| crystal | space group | method | result |
|---|---|---|---|
| tetragonal ScCu<sub>2</sub> | I4/mmm, No. 139 | r2SCAN | unscreened plasma energy of free electrons 4.69 eV; least unscreened plasma energy over polarisations 4.11 eV; lowest plasmon 12.83 eV; sunlight absorbed by an opaque piece 49 %; daylight through a 10 nm film 29 %; width of hyperbolic range 0.00 eV |
| tetragonal CuGa<sub>3</sub>P<sub>2</sub>Se<sub>2</sub> | P-4m2, No. 115 | LDA | lowest optical phonon at the zone centre (negative if imaginary) 58.26 cm⁻¹ |
| LaIr2Ge2 | P4/nmm | r2SCAN | density 11.87 g/cm³; energy above competing phases -62 meV/atom; cohesive energy 6.06 eV/atom; states at Fermi level 0.52 per eV per atom |
| CaCO<sub>3</sub>(0001) deposited on MoSe<sub>2</sub>(0001) | - | r2SCAN+rVV10 with HSE06 band edges | valence offset (film less substrate) -1.64 eV; conduction offset (film less substrate) 4.10 eV |